## tetragonal Ca5Ga2As (I4/mcm, #140)
r2SCAN meta-GGA results
Ca-3d N(E_F) per eV per Ca atom: 0.36
Ga-4s N(E_F) per eV per Ga atom: 0.009
Ga-4p N(E_F) per eV per Ga atom: 0.71
As-4s N(E_F) per eV per As atom: 0.010
As-4p N(E_F) per eV per As atom: 0.12

## orthorhombic CeRuB2 (Pnma, #62)
r2SCAN meta-GGA results
Ce-5d N(E_F) per eV per Ce atom: 0.13
Ce-4f N(E_F) per eV per Ce atom: 0.41
Ru-4d N(E_F) per eV per Ru atom: 0.20
B-2p N(E_F) per eV per B atom: 0.033

## monoclinic Zr2SeS2 (C2/c, #15)
r2SCAN meta-GGA results
Zr-4d N(E_F) per eV per Zr atom: 0.95
Se-4p N(E_F) per eV per Se atom: 0.14
S-3p N(E_F) per eV per S atom: 0.11

## PdCu4Sb (F-43m)
r2SCAN meta-GGA results
Pd-4d N(E_F) per eV per Pd atom: 0.36
Cu-3d N(E_F) per eV per Cu atom: 0.12
Sb-5s N(E_F) per eV per Sb atom: 0.084
Sb-5p N(E_F) per eV per Sb atom: 0.57

## Ba3Sn8Bi (P3m1)
r2SCAN meta-GGA results
Ba-5d N(E_F) per eV per Ba atom: 0.61
Sn-5s N(E_F) per eV per Sn atom: 0.13
Sn-5p N(E_F) per eV per Sn atom: 0.49
Bi-6s N(E_F) per eV per Bi atom: 0.019
Bi-6p N(E_F) per eV per Bi atom: 1.12

## Y3AgIn5 (P-62m)
r2SCAN meta-GGA results
Y-4d N(E_F) per eV per Y atom: 0.71
Ag-4d N(E_F) per eV per Ag atom: 0.098
In-5s N(E_F) per eV per In atom: 0.091
In-5p N(E_F) per eV per In atom: 0.23

## orthorhombic Zr2Zn2Sn (Cmmm, #65)
r2SCAN meta-GGA results
Zr-4d N(E_F) per eV per Zr atom: 0.94
Zn-3d N(E_F) per eV per Zn atom: 0.018
Sn-5s N(E_F) per eV per Sn atom: 0.018
Sn-5p N(E_F) per eV per Sn atom: 0.094

## tetragonal Rh2AuBi2 (P4/mbm, #127)
r2SCAN meta-GGA results
Rh-4d N(E_F) per eV per Rh atom: 0.81
Au-5d N(E_F) per eV per Au atom: 0.087
Bi-6s N(E_F) per eV per Bi atom: 0.14
Bi-6p N(E_F) per eV per Bi atom: 0.32

## monoclinic CuSeF (C2/m, #12)
r2SCAN+rVV10 results
Cu-3d N(E_F) per eV per Cu atom: 0.42
Se-4p N(E_F) per eV per Se atom: 0.52
F-2p N(E_F) per eV per F atom: 0.066

## orthorhombic Mg2ZnSn2 (Ibam, #72)
r2SCAN meta-GGA results
Zn-3d N(E_F) per eV per Zn atom: 0.010
Sn-5s N(E_F) per eV per Sn atom: 0.039
Sn-5p N(E_F) per eV per Sn atom: 0.66

## orthorhombic Sc2B3C (Pmm2, #25)
r2SCAN meta-GGA results
Sc-3d N(E_F) per eV per Sc atom: 0.47
B-2p N(E_F) per eV per B atom: 0.078
C-2p N(E_F) per eV per C atom: 0.058

## tetragonal Eu2ZnSi2O7 (P-42_1m, #113)
r2SCAN meta-GGA results
Eu-5d N(E_F) per eV per Eu atom: 0.001
Eu-4f N(E_F) per eV per Eu atom: 0.30
Zn-3d N(E_F) per eV per Zn atom: 0.00
Si-3p N(E_F) per eV per Si atom: 0.00
O-2p N(E_F) per eV per O atom: 0.001

## Ba3Zn4 (Cmcm)
r2SCAN meta-GGA results
Ba-5d N(E_F) per eV per Ba atom: 1.02
Zn-3d N(E_F) per eV per Zn atom: 0.006

## orthorhombic Ba4PAt3 (Cmmm, #65)
r2SCAN+rVV10 results
Ba-5d N(E_F) per eV per Ba atom: 0.84
P-3p N(E_F) per eV per P atom: 0.042
At-6p N(E_F) per eV per At atom: 0.038

## tetragonal Ba2Pd4BiAs3 (P-4m2, #115)
r2SCAN meta-GGA results
Ba-5d N(E_F) per eV per Ba atom: 0.41
Pd-4d N(E_F) per eV per Pd atom: 0.40
Bi-6s N(E_F) per eV per Bi atom: 0.032
Bi-6p N(E_F) per eV per Bi atom: 0.54
As-4s N(E_F) per eV per As atom: 0.052
As-4p N(E_F) per eV per As atom: 0.61

## orthorhombic HfNbN2 (Pbcm, #57)
r2SCAN meta-GGA results
Hf-5d N(E_F) per eV per Hf atom: 0.35
Nb-4d N(E_F) per eV per Nb atom: 0.58
N-2p N(E_F) per eV per N atom: 0.078